Compound; Space group; Case; Theory; Remark; Result; experimental value
C4CoY2; Ibam; -; r²SCAN with spin–orbit coupling; -; spin magnetisation 0.10 T; -
Ba3AsBr2; Immm; -; r²SCAN+rVV10; -; states at the Fermi level 0.36 per eV per atom; -
Ru3Lu on amorphous ZrO2; -; -; DFT (r2SCAN); "a learned potential made the glass; this method failed a lab check: effective work function on HfO₂"; effective work function 4.025 eV; -
CdLa2O6Si; R-3; -; DFT (PBEsol); -; "lowest optical phonon at the zone centre (negative if imaginary) 91.59 cm⁻¹; mean electronic relative permittivity 4.929; long-wavelength refractive index (mean over directions) 2.220; birefringence (extraordinary less ordinary index) -0.082"; -
(11-20)-oriented AlFe4Si2V surface; R-3m; film thickness 3.9 Å; DFT (r2SCAN); doubtful; surface energy 2.19 J/m²; -
zinc-blende GaN; F-43m; -; DFT (r2SCAN); -; "mean static permittivity 10.0; mean polar phonon 91 meV; mean phonon 52 meV"; static permittivity 9.3 (zincblende)
TaB2(10-11) [P6/mmm]/LaOS(201) [Cmce]; -; -; r²SCAN+rVV10; this method failed a lab check: work of separation; work of separation 1.71 J/m²; -
orthorhombic LaO3Ti; Pnma; -; DFT (r2SCAN); -; bulk modulus 170 GPa; -
Al3Co2Cu; P4/mmm; +1.5% (100) biaxial strain; DFT-LDA; -; "density of states within about 0.2 eV of the Fermi level 0.426 states/eV per atom; energy relative to the unstrained cell 4.598 meV/atom; mean in-plane stress, positive in tension 4.156 GPa"; -
RuY5; C2/m; -; DFT (r2SCAN); -; "elastic constant (C11) 86.1 GPa; elastic constant (C12) 29.4 GPa; elastic constant (C13) 24.8 GPa; elastic constant (C22) 113 GPa; elastic constant (C23) 30.3 GPa; elastic constant (C33) 74.6 GPa"; -
MgPdCuAu; Pmmm; -; DFT (r2SCAN); -; "field gradient Vzz (Mg) 0.48 ×10²¹ V/m²; field gradient's asymmetry (Mg) 0.97; quadrupole coupling size (Mg) 2.30 MHz; highest NQR line (Mg) 0.610 MHz; field gradient Vzz (Pd) -5.75 ×10²¹ V/m²; field gradient's asymmetry (Pd) 0.44"; -
amorphous Si0.8B0.2O0.39N1.01; -; -; r²SCAN+rVV10; a learned potential made the glass; "Cahill-Pohl minimum thermal conductivity at 300 K 1.5 W/(m K); Cahill-Pohl minimum thermal conductivity at high temperature 2.2 W/(m K); longitudinal speed of sound 9.16 km/s; transverse speed of sound 5.25 km/s"; -
AuBa4ClI2; P2/m; -; r²SCAN+rVV10; -; states at Fermi level with spin-orbit coupling 0.76 per eV per atom; -
CaP; P-62m; -; GW (G0W0 from r²SCAN); -; "calculated least direct gap 2.13 eV; quasiparticle weight at valence top 0.76; quasiparticle weight at conduction bottom 0.77"; -
Si3V2Zn; C2; -; DFT (r2SCAN); -; "largest atomic moment 0.20 μB; magnetisation 0.03 T; size of the spin polarisation at Fermi level 7 %"; -
As2NNi2Sr2; C2/m; -; DFT (r2SCAN); -; states at the Fermi level 0.56 per eV per atom; -